DFT results

Monte Carlo on r²SCAN's valleys predicts that LiInP (P63/mmc) (bands: r2scan, direction: fastest, kelvin: 300, field: 100, length: 50) (remark: with couplings borrowed from higher states) has a peak electron drift velocity of 0.93 10⁷ cm/s, a field required for 90% of maximum electron velocity of 32 kV/cm, a (v_peak − vd(2E_peak))/v_peak for electrons of 10 %, a v_drift (electrons, F = 100 kV/cm) of 0.86 10⁷ cm/s, an electron ⟨E⟩ at 100 kV/cm of 0.132 eV and an average electron velocity over the first 50 nm at 100 kV/cm of 0.95 10⁷ cm/s.